Calculated properties

DFT-r2SCAN predicts that Ga<sub>3</sub>Pd<sub>2</sub>Sr [No. 63] has a Pd NQCC (absolute value) of 67.1 MHz and a highest nuclear quadrupole resonance frequency of palladium of 18.5 MHz.

r²SCAN+rVV10 gives MnSbS<sub>2</sub>Cl [No. 62] a Sb NQCC (absolute value) of 273 MHz, a highest nuclear quadrupole resonance frequency of antimony of 81.6 MHz, a zz component of the Cl electric-field-gradient tensor in its principal axis system of -6.04 ×10²¹ V/m², a (V<sub>xx</sub> − V<sub>yy</sub>)/V<sub>zz</sub> at the Cl site of 0.53, a Cl NQCC (absolute value) of 11.9 MHz and a highest nuclear quadrupole resonance frequency of chlorine of 6.24 MHz.

DFT-r2SCAN gives Sc2HfZrO [P4/mmm] a Hf NQCC (absolute value) of 369 MHz, a highest nuclear quadrupole resonance frequency of hafnium of 79.1 MHz, a zz component of the Zr electric-field-gradient tensor in its principal axis system of -2.24 ×10²¹ V/m², a (V<sub>xx</sub> − V<sub>yy</sub>)/V<sub>zz</sub> at the Zr site of 0.00, a Zr NQCC (absolute value) of 9.53 MHz and a highest nuclear quadrupole resonance frequency of zirconium of 2.86 MHz.

r²SCAN+rVV10 predicts that SrMgBiI [R-3m] has a Mg NQCC (absolute value) of 0.207 MHz, a highest nuclear quadrupole resonance frequency of magnesium of 0.062 MHz, a zz component of the Bi electric-field-gradient tensor in its principal axis system of 0.68 ×10²¹ V/m², a (V<sub>xx</sub> − V<sub>yy</sub>)/V<sub>zz</sub> at the Bi site of 0.00, a Bi NQCC (absolute value) of 6.98 MHz and a highest nuclear quadrupole resonance frequency of bismuth of 1.16 MHz.

r²SCAN+rVV10 predicts that Tl<sub>3</sub>IBrF [No. 11] has a Br NQCC (absolute value) of 16.1 MHz, a highest nuclear quadrupole resonance frequency of bromine of 9.07 MHz, a zz component of the F electric-field-gradient tensor in its principal axis system of 1.66 ×10²¹ V/m² and a (V<sub>xx</sub> − V<sub>yy</sub>)/V<sub>zz</sub> at the F site of 0.42.

DFT-r2SCAN predicts that Ni<sub>2</sub>MnLa<sub>2</sub> [No. 71] has a Mn NQCC (absolute value) of 58.9 MHz, a highest nuclear quadrupole resonance frequency of manganese of 16.0 MHz, a zz component of the Ni electric-field-gradient tensor in its principal axis system of 4.45 ×10²¹ V/m², a (V<sub>xx</sub> − V<sub>yy</sub>)/V<sub>zz</sub> at the Ni site of 0.02, a Ni NQCC (absolute value) of 17.4 MHz and a highest nuclear quadrupole resonance frequency of nickel of 8.72 MHz.

r²SCAN+rVV10 gives C<sub>14</sub>H<sub>10</sub>Br<sub>2</sub>HgN<sub>4</sub>S<sub>2</sub> [No. 15] a Br NQCC (absolute value) of 303 MHz and a highest nuclear quadrupole resonance frequency of bromine of 152 MHz.

DFT-r2SCAN gives Ga<sub>4</sub>ZnAg<sub>3</sub>Ba<sub>2</sub> [No. 115] a Zn NQCC (absolute value) of 0.593 MHz and a highest nuclear quadrupole resonance frequency of zinc of 0.178 MHz.

r²SCAN+rVV10 gives ZnAuBa<sub>2</sub>N [No. 11] a N NQCC (absolute value) of 0.928 MHz and a highest nuclear quadrupole resonance frequency of nitrogen of 0.766 MHz.

DFT-r2SCAN predicts that Zn<sub>2</sub>CuCa<sub>2</sub>As<sub>3</sub> [No. 194] has a Cu NQCC (absolute value) of 50.1 MHz, a highest nuclear quadrupole resonance frequency of copper of 25.1 MHz, a zz component of the Zn electric-field-gradient tensor in its principal axis system of 0.94 ×10²¹ V/m², a (V<sub>xx</sub> − V<sub>yy</sub>)/V<sub>zz</sub> at the Zn site of 0.00, a Zn NQCC (absolute value) of 2.77 MHz and a highest nuclear quadrupole resonance frequency of zinc of 0.832 MHz.

DFT-r2SCAN gives InSc<sub>5</sub>Ge<sub>2</sub> [No. 140] a Ge NQCC (absolute value) of 24.4 MHz and a highest nuclear quadrupole resonance frequency of germanium of 4.00 MHz.

DFT-r2SCAN predicts that CaTaIr2Al [I-4m2] has a Ta NQCC (absolute value) of 507 MHz, a highest nuclear quadrupole resonance frequency of tantalum of 109 MHz, a zz component of the Al electric-field-gradient tensor in its principal axis system of 0.84 ×10²¹ V/m², a (V<sub>xx</sub> − V<sub>yy</sub>)/V<sub>zz</sub> at the Al site of 0.00, an Al NQCC (absolute value) of 2.98 MHz and a highest nuclear quadrupole resonance frequency of aluminum of 0.893 MHz.

DFT-r2SCAN predicts that Cu4InGa [C2/m] has a Ga NQCC (absolute value) of 42.5 MHz and a highest nuclear quadrupole resonance frequency of gallium of 23.7 MHz.

DFT-r2SCAN gives Ni<sub>3</sub>Zr<sub>2</sub>Si [No. 166] a Ni NQCC (absolute value) of 5.35 MHz, a highest nuclear quadrupole resonance frequency of nickel of 2.82 MHz, a zz component of the Si electric-field-gradient tensor in its principal axis system of 0.40 ×10²¹ V/m² and a (V<sub>xx</sub> − V<sub>yy</sub>)/V<sub>zz</sub> at the Si site of 0.00.

DFT-r2SCAN predicts that ZrOSe [No. 129] has an O NQCC (absolute value) of 1.01 MHz, a highest nuclear quadrupole resonance frequency of oxygen of 0.304 MHz, a zz component of the Se electric-field-gradient tensor in its principal axis system of -1.06 ×10²¹ V/m² and a (V<sub>xx</sub> − V<sub>yy</sub>)/V<sub>zz</sub> at the Se site of 0.00.

r²SCAN+rVV10 predicts that ZrMgSb<sub>2</sub> [No. 44] has a Zr NQCC (absolute value) of 21.8 MHz and a highest nuclear quadrupole resonance frequency of zirconium of 6.32 MHz.